Simulation summary

The (100) surface plane of ordered In0.6Ga0.4Sb (I-4m2) (film thickness 6.7 Å) was studied in DFT (r2SCAN), where its surface electron affinity (EA) equals 4.49 eV.
The (101) surface plane of scheelite-type rubidium perrhenate (terminated by O over O, Re and O, from the bulk band edges) was studied in DFT (r2SCAN), where its surface electron affinity (EA) equals 4.31 eV.
The (010) surface plane of ordered Cd0.25Zn0.75Se0.5Te0.5 (Cm) (film thickness 8.4 Å) was studied in DFT (PBEsol), where its surface electron affinity (EA) equals 3.75 eV.
The (101) surface plane of Mg3Te2Se (Cc) (terminated by Mg over MgTe2Se, from the bulk band edges) was studied in hybrid DFT (HSE06), where its surface electron affinity (EA) equals 3.18 eV.
Within hybrid DFT (HSE06), the (11-1) surface plane of Ca2NbMoO6 (C2/m) (terminated by O over NbMoO2, from the bulk band edges) is found to have a surface electron affinity (EA) of 2.29 eV.
Within r²SCAN+U, the (10-11) surface plane of La3MoO6 (R-3) (terminated by a half layer of Mo over O, from the bulk band edges) is found to have a surface electron affinity (EA) of 0.82 eV.
Within hybrid DFT (HSE06), the (100) surface plane of ZrMoO5 (C2/c) (terminated by O over O and ZrMoO, from the bulk band edges) is found to have a surface electron affinity (EA) of 4.45 eV.
Within hybrid DFT (HSE06), the (010) surface plane of Na2CdCl4 (Pbam) (terminated by Cl over Na, from the bulk band edges) is found to have a surface electron affinity (EA) of 2.57 eV.
Within hybrid DFT (HSE06), the (111) surface of Ca2GaNbO6 (C2/m) (ending in half a plane of O over half a plane of O and O, from the bulk band edges) is found to have a surface electron affinity (EA) of 2.87 eV.
Within DFT (LDA), the (001) surface of MnSbSe2Br (Pnma) (12.7 Å film) (remark: not the ground state) is found to have a surface electron affinity (EA) of 4.53 eV.
Within r²SCAN+rVV10, the (210) surface of Cd3BeTe4 (P-43m) (ending in half a plane of Cd over Te, Cd (out of CdBe) and Te, from the bulk band edges) is found to have a surface electron affinity (EA) of 3.43 eV.
The (100) surface plane of Cd3STe2 (Imm2) (film thickness 11.1 Å) was studied in DFT (LDA), where its surface electron affinity (EA) equals 4.47 eV.